Computed values

formula  space group  functional  remark  result
RbBa2NpS5  Immm  r²SCAN+rVV10  -  n-type DOS effective mass 5.8 m_0; effective DOS N_c (T = 300 K) 3.5e+20 per cm³; energy distance to the next-lowest conduction band with the same spin orientation 0.07 eV; hole effective mass m_p* 2.9 m_0; hole DOS mass m_dh 4.8 m_0; effective valence band density of states (300 K) 2.6e+20 per cm³
CCdFKO3  P-6c2  r2SCAN  -  shear modulus μ 20.6 GPa; elastic modulus 54.4 GPa; Poisson's ratio 0.32; theoretical density 3.78 g/cm³; bulk modulus under hydrostatic loading 50.3 GPa; A_U 0.53
AmCsS2  R-3m  r²SCAN+rVV10  -  interband part of Im ε(ω) at a photon energy of 0.5 eV 1.9; interband part of Im ε(ω) at a photon energy of 0.75 eV 3.6; interband part of Im ε(ω) at a photon energy of 1 eV 0.67; interband part of Im ε(ω) at a photon energy of 1.25 eV 0.52; interband part of Im ε(ω) at a photon energy of 1.5 eV 0.22; interband part of Im ε(ω) at a photon energy of 2 eV 1.7
Lu7Pt3  P63mc  r2SCAN  -  average volume per atom 24.8 Å³/atom
C3SiTa2W2  C2/m  PET-MAD-S 1.6 (machine-learned potential)  -  polycrystalline shear modulus in the Voigt-Reuss-Hill approximation 99.12 GPa; polycrystalline Young's modulus (Hill) 263.6 GPa; Poisson's ratio ν_H in the Hill approximation 0.330; longitudinal sound velocity v_l (polycrystalline) 5.370 km s⁻¹; shear sound speed (polycrystalline) 2.705 km s⁻¹; Debye temperature from elastic constants 392.7 K
NbO6SrV  P3  r²SCAN shifted to the HSE06 gap  -  ordinary-ray index of refraction at a wavelength of 589 nm 2.27; n_c(589 nm) 1.96
AuIrS4  P2/m  r2SCAN  -  energy above the hull (EAH) 0.0 meV atom⁻¹; atomization energy per atom 4.05 eV per atom; theoretical density 7.56 g/cm³; heat of formation with spin-orbit effects included -0.331 eV per atom
Al3As2Bi5In4  R3m  vdW-DF  doubtful: it includes the strain energy of another functional's geometry  heat of formation -0.05 eV per atom
Sc2Mo4Si5  Ibam  r2SCAN  -  interband part of Im ε(ω) at a photon energy of 0.5 eV 30; interband part of Im ε(ω) at a photon energy of 0.75 eV 25; interband part of Im ε(ω) at a photon energy of 1 eV 25; interband part of Im ε(ω) at a photon energy of 1.25 eV 24; interband part of Im ε(ω) at a photon energy of 1.5 eV 25; interband part of Im ε(ω) at a photon energy of 2 eV 25
BaSiP2  C2/c  r²SCAN+rVV10  -  B/G ratio 1.77; P-wave velocity V_P 5.24 km s⁻¹; transverse wave speed c_T 2.98 km s⁻¹; mean acoustic wave velocity 3.31 km s⁻¹; Debye temperature θ_D 339 K; minimum lattice thermal conductivity 0.74 W m-1 K-1
AuInTe3Zr  P2_1/m  r²SCAN+rVV10  -  average Bader volume per Au atom 23.1 Å³; average Bader volume per In atom 27.6 Å³; average Bader volume per Zr atom 14.8 Å³; average Bader volume per Te atom 35.4 Å³
GaMg2Pd4Sn  R-3m  r2SCAN  -  Ga NQCC (absolute value) 2.95 MHz; highest Ga NQR frequency 1.47 MHz; EFG tensor eigenvalue V_zz for Sn -0.79 ×10²¹ V/m²; asymmetry parameter of the electric field gradient at Sn 0.00